Simulation summary

Compound	Space group	System	Method	Mean isomer shift against Ir metal [mm/s]
Ir5 Sc6 Zn1	No. 71	193Ir Mössbauer parameters	r2SCAN meta-GGA	1.38
Al2 Co1 Cu1 Ir2 V2	No. 115	193Ir Mössbauer parameters	r2SCAN meta-GGA	1.34
Mg2CrIr5B2	P4/mbm	193Ir Mössbauer spectrum	r2SCAN meta-GGA	-0.03